β-Li3O4Ta | r²SCAN+rVV10 | net magnetic moment 0.00 μB per formula unit
RbTlHfSe3 (P21/m) | r²SCAN+rVV10 | net magnetic moment 0.00 μB per formula unit